Compound  Symmetry  Functional  Result
ZnInAlSe$_{4}$  I$\bar{4}$, no. 82  r2SCAN+rVV10  modulus of elasticity in shear 22.9 GPa; elastic modulus (E) 58.1 GPa; Poisson's ratio ν 0.27; calculated density 4.87 g/cm³; bulk modulus of elasticity 41.8 GPa; universal anisotropy index A^U 1.1
AgGaAl$_{4}$  P2$_{1}$/m, no. 11  r2SCAN meta-GGA  modulus of elasticity in shear 28.6 GPa; elastic modulus (E) 77.6 GPa; Poisson's ratio ν 0.36; calculated density 4.83 g/cm³; bulk modulus of elasticity 89.2 GPa; universal anisotropy index A^U 0.38
ZrPt$_{3}$  R$\bar{3}$m, no. 166  r2SCAN meta-GGA  modulus of elasticity in shear 105 GPa; elastic modulus (E) 275 GPa
La4GeSbTe2  P2/m  r2SCAN+rVV10  modulus of elasticity in shear 33.4 GPa; elastic modulus (E) 84.3 GPa; Poisson's ratio ν 0.26; calculated density 6.24 g/cm³; bulk modulus of elasticity 58.8 GPa; universal anisotropy index A^U 1.6